Calculations on InCl2Br (C2/m) with HSE06+D3 yield a unit cell volume of 467.8 Å³ and a number of atoms in the cell of 16.
With r²SCAN+U, we obtain for BaInVF6 (P3m1) a volume of the conventional unit cell (9 atoms) of 135.5 Å³ and a volume per atom of 15.05 Å³.
Calculations on GeSbAsTe (Pm) with vdW-DF3-opt2 yield a cell volume (Z = 1) of 109.2 Å³ and a volume per atom of 27.30 Å³.
Calculations on Ag3Cd (Pnnm) with PET-OMat-S (machine-learned potential) yield a conventional cell volume of 148.8 Å³, a number of formula units Z of 2 and a volume per atom of 18.60 Å³.
Calculations on HfPdAu (P4/nmm) with DFT (r2SCAN) yield a volume of the unit cell of 105.1 Å³ and a number of atoms in the cell of 6.
With SevenNet-l3i5 (machine-learned potential), we obtain for fluorite-type LuH2 (Fm-3m) a cell volume (Z = 4) of 126.7 Å³ and a volume per atom of 10.56 Å³.
With r²SCAN+rVV10, we obtain for LuBiSnO6 (P2/c) a conventional cell volume of 444.6 Å³, a number of atoms in the cell of 36 and a volume per atom of 12.35 Å³.
With DFT (r2SCAN), we obtain for Cs2ZnSn (Cmcm) a volume of the conventional unit cell of 706.1 Å³ and a number of atoms in the cell of 16.
With DFT-PBEsol, we obtain for NbN (Fm-3m) a unit-cell volume of 83.90 Å³, a number of atoms in the cell of 8 and a volume per atom of 10.49 Å³.
With DFT-PBEsol, we obtain for Sr6AlGaO2 (Fm-3m) a volume of the conventional unit cell of 1055 Å³ and a number of atoms in the cell of 40.
Calculations on MoPt2-type CrNi2 with r²SCAN+rVV10 yield a unit cell volume (6 atoms) of 62.90 Å³.
Calculations on TaNbMo3 (R3m) with DFT-PBEsol yield a unit cell volume (hexagonal axes, 15 atoms) of 242.2 Å³.
Calculations on NiAg2Si (I4/mmm) with DFT (r2SCAN) yield a cell volume V of 115.5 Å³, a number of formula units Z of 2 and a volume per atom of 14.44 Å³.
With DFT-PBE, we obtain for La3AgGeS7 (P63) a unit-cell volume of 562.8 Å³ and a number of atoms in the cell of 24.
With DFT (LDA), we obtain for AuAlGa (F-43m) a conventional cell volume (Z = 4) of 214.0 Å³ and a volume per atom of 17.84 Å³.
Calculations on PaOBr3 (C2/m) with r²SCAN+rVV10 yield a unit cell volume of 575.0 Å³ and a number of formula units Z of 4.
With DFT (r2SCAN), we obtain for Sc2Co2Al (Immm) a cell volume (Z = 2) of 158.1 Å³ and a volume per atom of 15.81 Å³.
With DFT (r2SCAN), we obtain for K3Lu3Se2S4 (C2/m) a unit cell volume of 626.1 Å³ and a number of formula units Z of 2.
Calculations on LiCa2Mg2AlN4 (C2/m) with DFT (r2SCAN) yield a cell volume V of 488.8 Å³ and a number of formula units Z of 4.
With DFT (r2SCAN), we obtain for Cu5O4(PO4)2 (P21/c) a unit cell volume of 405.5 Å³ and a number of atoms in the cell of 38.
With DFT-PBE, we obtain for GeSiO4 (C2221) a volume of the unit cell of 768.6 Å³ and a number of formula units Z of 8.
Calculations on AlGaTe5 (I-4) with LDA+SOC yield a unit-cell volume (14 atoms) of 414.3 Å³ and a volume per atom of 29.59 Å³.
Calculations on SrAuSi (P-6m2) with BEEF-vdW yield a unit cell volume of 75.60 Å³ and a number of atoms in the cell of 3.
With DFT-PBE, we obtain for HfTa2Mo2WC6 (Pm) a unit cell volume of 131.8 Å³ and a number of formula units Z of 1.
Calculations on Rb2Pb2Cl3IBr2 (Pmm2) with MACE-MPA-0 (machine-learned potential) yield a cell volume of 418.7 Å³, a number of atoms in the cell of 10 and a volume per atom of 41.87 Å³.
Calculations on CoNi3Cu10 (C2) with DFT (r2SCAN) yield a unit cell volume (Z = 2) of 313.6 Å³.
Calculations on wurtzite CdO with hybrid DFT (HSE06) yield a volume of the unit cell of 66.03 Å³ and a number of atoms in the cell of 4.
With optB88-vdW, we obtain for NbMoS4 (P-6m2) a unit cell volume of 113.5 Å³ and a number of atoms in the cell of 6.
Calculations on RbZn4P3 (P4/mmm) with hybrid DFT (HSE06) yield a unit cell volume (Z = 1) of 168.8 Å³ and a volume per atom of 21.10 Å³.
With DFT-PBEsol, we obtain for La2CuGaAl6 (P4mm) a cell volume of 196.9 Å³ and a number of atoms in the cell of 10.
Calculations on Ca2InNi2 (Immm) with hybrid DFT (HSE06) yield a cell volume V (Z = 2) of 211.6 Å³.
With vdW-DF-C09, we obtain for LaAuGa (P63/mmc) a volume of the conventional unit cell of 137.2 Å³, a number of atoms in the cell of 6 and a volume per atom of 22.87 Å³.